{"compound": "CsLiO5Si2", "space_group": "P21", "method": "DFT (r2SCAN)", "average Bader charge of Cs [e]": 0.87, "average Bader charge of Li [e]": 0.90, "average Bader charge of Si [e]": 3.33, "average Bader charge of O [e]": -1.69}
{"compound": "C5H13Cl3N2Mn", "space_group": "P21", "method": "DFT (LDA)", "remark": "doubtful: it includes the strain energy of another functional's geometry", "E_form [eV per atom]": -0.45}
{"compound": "half-Heusler GeNiZr", "system": "CB electrons", "method": "HSE06 + spin-orbit coupling", "thermopower S with 1e+18 carriers/cm³ at 300 K [uV/K]": -549, "thermopower S with 1e+19 carriers/cm³ at 300 K [uV/K]": -352, "thermopower S with 1e+20 carriers/cm³ at 300 K [uV/K]": -165, "thermopower S with 1e+21 carriers/cm³ at 300 K [uV/K]": -44}
{"compound": "ZnTe0.6875Se0.3125/Al0.25In0.75As heterojunction, strained to ZnTe0.6875Se0.3125 (110)", "method": "HSE06 + spin-orbit coupling", "remark": "this method failed a lab check: barrier for electrons", "conduction band offset ΔEc (positive if lower in ZnTe0.6875Se0.3125) [eV]": -0.829}
{"compound": "Li7TaO6", "space_group": "R3", "method": "DFT (r2SCAN)", "upper-bound estimate of the polarization reversal barrier Eb [meV/atom]": 410, "polar well depth ΔE per atom (upper bound) [meV/atom]": 79.0, "upper bound on the ideal switching field [MV/cm]": 245, "nonpolar reference energy per atom above the polar state [meV/atom]": 410}
{"compound": "Ge2OSc4 (100) surface", "space_group": "I4/mmm", "system": "6.2 Å film", "method": "DFT (LDA)", "work function [eV]": 3.49}
{"compound": "La2Pt6SnB", "space_group": "R-3m", "method": "DFT (r2SCAN)", "Drude plasma frequency [eV]": 3.21, "root-mean-square Fermi velocity [×10⁵ m/s]": 3.85, "resistivity–mean free path product (ρλ) [×10⁻¹⁶ Ω m²]": 21.0, "ωp,min [eV]": 3.01, "largest intraband plasma frequency [eV]": 3.58, "best-axis ρλ [×10⁻¹⁶ Ω m²]": 15.5}
{"compound": "As3GeInZn", "space_group": "Cm", "system": "Bi dopant on a Zn site (BiZn), 1 in 6", "method": "r²SCAN+SOC", "density of electronic states g(E) within roughly 0.4 eV on either side of the Fermi level [states/eV per atom]": 0.126}